Q: What does r2SCAN+rVV10 give for K2P4S11 (space group C2)?
A: The volume of the unit cell is 825.2 Å³ and the number of formula units Z is 2.

Q: What does PET-OMat-S (machine-learned potential) give for Ru4CoPt3Al8 (space group I4/mmm)?
A: The volume of the unit cell is 434.7 Å³ and the number of atoms in the cell is 32.

Q: What does r2SCAN give for GeHf2O8Zr (space group R3m)?
A: The volume of the unit cell (hexagonal axes) is 374.6 Å³ and the number of atoms in the cell is 36.

Task: estimate the LDA result for ordered Ga2Se1.5Te1.5 (space group P2/m).
Answer: volume of the unit cell 238.2 Å³, number of atoms in the cell 10 and volume per atom 23.82 Å³

Q: What does r2SCAN give for AlBiO6Te (space group P-31c)?
A: The volume of the unit cell is 224.1 Å³, the number of formula units Z is 2 and the volume per atom is 12.45 Å³.

Task: estimate the HSE06 result for VZn3Pt5 (space group Imm2) (remark: doubtful: the cells may be in different spin or electronic states, so their differences needn't come from the stated change).
Answer: volume of the unit cell 262.4 Å³ and number of formula units Z 2

Task: estimate the HSE06 result for Al2GaGeIrSc3Sn (space group Ima2).
Answer: volume of the unit cell 661.5 Å³ and number of formula units Z 4

Q: What does SevenNet-l3i5+D3(BJ) (machine-learned potential) give for Cl2FLa (space group P6_3/mmc)?
A: The volume of the unit cell is 190.8 Å³, the number of atoms in the cell is 8 and the volume per atom is 23.85 Å³.

Task: estimate the r2SCAN result for Al2Hf2O7 (space group C2/m).
Answer: volume of the unit cell (Z = 2) 271.1 Å³

Q: What does r2SCAN give for GeS8SiSn2 (space group Pmmm)?
A: The volume of the unit cell is 256.1 Å³ and the number of formula units Z is 1.

Q: What does r2SCAN+rVV10 give for CeF2O6P2 (space group P-3m1)?
A: The volume of the unit cell is 151.1 Å³ and the number of formula units Z is 1.

Q: What does r2SCAN give for AgAl2ClO3 (space group Cm)?
A: The volume of the unit cell is 204.7 Å³ and the number of formula units Z is 2.